{"compound": "ordered Ba₁.₈₇₅Ca₀.₁₂₅Cu₂O₃", "space_group": "Cm", "method": "r2SCAN", "shear modulus [GPa]": 18, "Young's modulus [GPa]": 48}
{"compound": "BaCaZn", "space_group": "C2/m", "system": "(010) surface, 8.9 Å film", "method": "r2SCAN", "work function [eV]": 2.47}
{"compound": "Ag₂MgGeTe₄", "space_group": "I4̄", "method": "Meep, on r2SCAN with the gap of HSE06", "wire-grid extinction ratio at 248 nm [dB]": 39.2, "wire-grid transmittance at 248 nm [%]": 43}
{"compound": "C₆H₁₀Cl₄CuN₈", "space_group": "P2₁/c", "method": "r2SCAN+rVV10", "electron density of states mass [m_e]": 11, "effective density of conduction states at 300 K [per cm³]": 8.8e+20, "distance to the next conduction band of its spin [eV]": 0.00, "distance to the conduction bottom of the other spin [eV]": 2.15, "hole mass [m_e]": 2.1, "hole density of states mass [m_e]": 1.7}